{"compound": "cubic aluminium antimonide (AlSb)", "system": "under 4 GPa pressure", "method": "DFT (PBEsol)", "mean Grüneisen parameter at 300 K": 0.114, "heat capacity at constant pressure at 300 K [J/(mol K)]": 44.90, "entropy at 298.15 K [J/(mol K)]": 65.78, "experiment": "AlSb (F-43m) at ambient pressure: Grüneisen parameter 0.6 (high-temperature value, thermal expansion); AlSb (cubic, F-43m) at ambient pressure: standard entropy 64.9 J/(mol K) (298 K); AlSb (zincblende, F-43m) at ambient pressure: heat capacity 48.4 J/(mol K)"}